First-principles data

1T-ZrS2 (space group P-3m1) by r²SCAN+D3(BJ) → volume 23 Å³/atom
hexagonal germanium(IV) oxide, F-Al pair (F_{O}–Al_{Ge}) by r²SCAN (remark: Al_Ge–F_O(-2) is lower with its parts further apart) → binding energy (positive if they attract) (Al_Ge(-1) + F_O(-1) → Al_Ge–F_O(-2)) -0.89 eV
V2Mo2SSe7 (space group P3m1) by r²SCAN+rVV10 → lowest optical phonon at the zone centre (negative if imaginary) 16.80 cm⁻¹
amorphous W80Mo20 by r²SCAN (remark: a learned potential made the glass; some cells are partly ordered; this method failed its lab check) → total thermal conductivity (600 K) 12.6 W/(m K)
O10SrV4 (space group P-1) by r²SCAN+U → vibrational free energy (50 K) 74 meV/atom, vibrational free energy (100 K) 72 meV/atom, vibrational free energy (200 K) 64 meV/atom, vibrational free energy (298 K) 49 meV/atom, vibrational free energy (600 K) -32 meV/atom, vibrational free energy (1000 K) -194 meV/atom
FrIF4 (space group I4/mcm) by r²SCAN → mean electron mass 0.98 m_e
pyrite iridium ditelluride by r²SCAN → interband ε2 (3 eV) 18, interband ε2 (5 eV) 6.9
CdMg4S5 (space group P3m1) by HSE → calculated band gap 3.2 eV